Calculated properties

crystal & space group & system & functional & result & experiment \\
\hline
CdK$_2$Cl$_4$ & #12 & - & SevenNet-0+D3(BJ) (machine-learned potential) & lowest optical phonon at the zone centre (negative if imaginary) 61.98 cm⁻¹ & - \\
GaAl3P2As2 & R3m & - & N12 & lowest optical phonon at the zone centre (negative if imaginary) 66.81 cm⁻¹ & - \\
ordered In$_{0.25}$Al$_{0.75}$As$_{0.25}$Sb$_{0.75}$ & #8 & - & PBEsol & lowest optical phonon at the zone centre (negative if imaginary) 36.06 cm⁻¹ & - \\
ordered Mg$_{0.5}$Hg$_{0.5}$S & #8 & - & PBEsol & lowest optical phonon at the zone centre (negative if imaginary) 25.70 cm⁻¹ & - \\
Al$_5$GaPAs$_5$ & #156 & (0001) plane strained biaxially by -2.4% & r2SCAN & lowest optical phonon at the zone centre (negative if imaginary) 44.17 cm⁻¹; mean electronic relative permittivity 8.410; long-wavelength refractive index (mean over directions) 2.900; birefringence (extraordinary less ordinary index) 0.088 & - \\
HgGe$_2$SnS$_4$ & #65 & - & PET-MAD-S 1.6 (machine-learned potential) & lowest optical phonon at the zone centre (negative if imaginary) -171.1 cm⁻¹ & - \\
TiO2-II & Pbcn & +2.4% uniaxial strain along [010] & r²SCAN+D3(BJ)-ATM & lowest optical phonon at the zone centre (negative if imaginary) 148.1 cm⁻¹; mean electronic relative permittivity 6.622; long-wavelength refractive index (mean over directions) 2.573 & unstrained TiO2 (phase not stated): refractive index = 2.6 (at 1060 nm, 298 K); unstrained TiO2 (rutile, P42/mnm): electronic permittivity = 7 (single crystal, direction not clearly stated) \\
ordered Ga$_{0.75}$Al$_{0.25}$Sb$_{0.25}$P$_{0.75}$ & #6 & - & MACE-MPA-0 (machine-learned potential) & lowest optical phonon at the zone centre (negative if imaginary) 56.05 cm⁻¹ & - \\
ordered Sc$_{0.25}$In$_{0.5}$Al$_{0.25}$N & #65 & - & PET-MAD-S 1.6 (machine-learned potential) & lowest optical phonon at the zone centre (negative if imaginary) 118.7 cm⁻¹ & - \\
AgCsC$_2$ & #123 & - & PET-OMat-S (machine-learned potential) & lowest optical phonon at the zone centre (negative if imaginary) 25.86 cm⁻¹ & - \\
RuCo$_2$Si$_2$ & #139 & - & HSE06 & lowest optical phonon at the zone centre (negative if imaginary) -48.42 cm⁻¹ & - \\
Ni2SiO4 & Fd-3m & -1.5% biaxial strain in the (111) plane & PBEsol & lowest optical phonon at the zone centre (negative if imaginary) 164.3 cm⁻¹ & - \\